First-principles data

crystal, symmetry, theory, bulk modulus K [GPa]
Sc7Pt2Se2, Imm2, r2SCAN meta-GGA, 90
Ca-La-Zn-In compound CaLaZnIn, F4̄3m, r2SCAN meta-GGA, 45